First-principles data

r2SCAN meta-GGA gives Y3Fe8Al (No. 160) a shear modulus of 48.4 GPa, an E of 124 GPa, a Poisson's ratio ν of 0.29, a calculated density of 6.46 g cm⁻³, an incompressibility K of 96.4 GPa and a universal anisotropy index A^U of 0.30.
r2SCAN with HSE06 band edges predicts that a substitutional Co impurity at the Ta site (CoTa) in M-type HoTaO4 (in the growth that favours it most) has a formation energy (EF = Eg/2) of 0.65 eV.